Computed values

According to r2SCAN+rVV10, a statistically disordered mixed crystal of Mo0.967Si0.033Te2 (P6_3/mmc, #194) has an average molybdenum–tellurium nearest-neighbour (NN) separation of 2.72 Å and an average silicon–tellurium nearest-neighbour (NN) separation of 2.73 Å.

According to r2SCAN+U, a random alloy of Y0.5Gd0.5TiO3 (Pnma) has an average yttrium–oxygen nearest-neighbour (NN) separation of 2.44 Å and an average gadolinium–oxygen nearest-neighbour (NN) separation of 2.47 Å.

According to r2SCAN+rVV10, a random alloy of Cu2HgSnTe3S (I-42m) has an average copper–tellurium nearest-neighbour (NN) separation of 2.58 Å, an average copper–sulfur nearest-neighbour (NN) separation of 2.29 Å, an average mercury–tellurium nearest-neighbour (NN) separation of 2.81 Å, an average mercury–sulfur nearest-neighbour (NN) separation of 2.64 Å, an average tin–tellurium nearest-neighbour (NN) separation of 2.78 Å and an average tin–sulfur nearest-neighbour (NN) separation of 2.50 Å.

At the r²SCAN level, a statistically disordered mixed crystal of CaCuRhSi2 (I4/mmm, #139) shows an average copper–silicon nearest-neighbour (NN) separation of 2.39 Å and an average rhodium–silicon nearest-neighbour (NN) separation of 2.38 Å.